DFT results

formula & symmetry & method & remark & result \\
\hline
Ni4Rh5Zn & P4/mmm & MACE-MPA-0 (machine-learned potential) & - & unit cell volume (Z = 1) 130.3 Å³ \\
PtCe & Cmcm & B3LYP & - & unit-cell volume 207.9 Å³; number of formula units Z 4; volume per atom 25.99 Å³ \\
Ba$_3$TeO$_4$Br$_2$ & Amm2 & r²SCAN+rVV10 & - & unit cell volume (20 atoms) 470.6 Å³; volume per atom 23.53 Å³ \\
AuAg2In & I4/mmm & PBEsol & - & unit cell volume 142.2 Å³; number of formula units Z 2 \\
V$_5$CuO$_{12}$ & C2 & r²SCAN+U & - & cell volume (Z = 2) 475.9 Å³ \\
Sc2FePd & P4/mmm & SevenNet-0 (machine-learned potential) & doubtful: it relaxed to a cell whose proportions differ from the given one's by over 8% & unit-cell volume 66.15 Å³; number of atoms in the cell 4 \\
Al$_2$Cr$_5$Ti & P$\bar{4}$m2 & PBEsol & - & cell volume 99.10 Å³; number of atoms in the cell 8; volume per atom 12.39 Å³ \\
MoTa$_2$Te$_2$S$_4$ & R$\bar{3}$m & r²SCAN+rVV10 & - & unit-cell volume (hexagonal axes, Z = 6) 1148 Å³; volume per atom 21.26 Å³ \\